First-principles data

Compound & Space group & Theory & Remark & Result \\
\hline
monoclinic Cu$_2$SiS$_3$ & - & r2SCAN & - & second-order elastic constant C$_{44}$ 32.9 GPa; second-order elastic constant C$_{55}$ 30.1 GPa; second-order elastic constant C$_{66}$ 39.0 GPa; second-order elastic constant C$_{15}$ -2.5 GPa; second-order elastic constant C$_{25}$ 0.7 GPa; second-order elastic constant C$_{35}$ 0.9 GPa \\
triclinic Mo$_{16}$GdO$_{44}$ & P1 & r2SCAN+U & - & second-order elastic constant C$_{45}$ 2.1 GPa; second-order elastic constant C$_{46}$ -1.8 GPa; second-order elastic constant C$_{56}$ 0.6 GPa \\
orthorhombic PdBa$_2$ & Pnma & r2SCAN & elastically unstable & second-order elastic constant C$_{11}$ 27.9 GPa; second-order elastic constant C$_{12}$ 17.5 GPa; second-order elastic constant C$_{13}$ 15.6 GPa; second-order elastic constant C$_{22}$ 26.6 GPa; second-order elastic constant C$_{23}$ 11.1 GPa; second-order elastic constant C$_{33}$ 17.9 GPa \\
tetragonal Zn$_5$PtZr & P4/mmm & r2SCAN & - & second-order elastic constant C$_{11}$ 207 GPa; second-order elastic constant C$_{12}$ 23.6 GPa; second-order elastic constant C$_{13}$ 104 GPa; second-order elastic constant C$_{33}$ 153 GPa; second-order elastic constant C$_{44}$ 78.9 GPa; second-order elastic constant C$_{66}$ 26.6 GPa \\
monoclinic Sc$_6$P$_2$O & P2$_1$/c & r2SCAN & - & second-order elastic constant C$_{11}$ 156 GPa; second-order elastic constant C$_{12}$ 63.3 GPa; second-order elastic constant C$_{13}$ 43.7 GPa; second-order elastic constant C$_{22}$ 179 GPa; second-order elastic constant C$_{23}$ 75.7 GPa; second-order elastic constant C$_{33}$ 169 GPa \\
La2WO4(TeO3)2 & C2/c & r2SCAN & - & second-order elastic constant C$_{11}$ 109 GPa; second-order elastic constant C$_{12}$ 49.5 GPa; second-order elastic constant C$_{13}$ 65.7 GPa; second-order elastic constant C$_{22}$ 127 GPa; second-order elastic constant C$_{23}$ 75.1 GPa; second-order elastic constant C$_{33}$ 185 GPa \\
triclinic CrBiGeO$_5$ & P$\bar{1}$ & r2SCAN+U & - & second-order elastic constant C$_{44}$ 59.4 GPa; second-order elastic constant C$_{55}$ 74.0 GPa; second-order elastic constant C$_{66}$ 79.4 GPa; second-order elastic constant C$_{14}$ -11.9 GPa; second-order elastic constant C$_{15}$ 26.9 GPa; second-order elastic constant C$_{16}$ -25.1 GPa \\
triclinic NiV$_2$P$_3$O$_{12}$ & P$\bar{1}$ & r2SCAN+U & - & second-order elastic constant C$_{11}$ 211 GPa; second-order elastic constant C$_{12}$ 114 GPa; second-order elastic constant C$_{13}$ 113 GPa; second-order elastic constant C$_{22}$ 232 GPa; second-order elastic constant C$_{23}$ 114 GPa; second-order elastic constant C$_{33}$ 242 GPa \\